Calculated properties

Q: What does r²SCAN+U+rVV10 give for CsRbFe2I8 (C2/m)?
A: The E_above_hull is 66 meV/atom, the ρ_calc is 4.08 g/cc and the formation energy per atom including spin-orbit coupling is -0.751 eV atom⁻¹.